Calculated properties

formula  symmetry  system  method  remark  result
monoclinic SrMgB₂O₅  P2₁/c  Si on the B site, on the 4e position, fractional coordinates 0.36, 0.63, 0.12  r²SCAN with HSE06 band edges  -  emission FWHM at 300 K for hole capture in charge state -1 0.96 eV
monoclinic Zr₂NiIr  P2₁/m  -  r2SCAN  -  Zr–Ni nearest-neighbor distance 2.69 Å; Zr–Ir nearest-neighbor distance 2.72 Å
crystalline TaTc in contact with a-Al₂O₃  -  -  r²SCAN with HSE06 band edges  a learned potential made the glass; doubtful  p-type SBH 4.005 eV
monoclinic Na₃Ni₂OsO₆  C2/m  -  r²SCAN+U  -  largest sphere-integrated spin magnetisation 1.66 μ_B